DFT results

| formula | symmetry | theory | calculated electronic band gap E$_g$ with SOC included [eV] |
|---|---|---|---|
| YSbTe | I4/mmm | r²SCAN+rVV10 | 0.00 |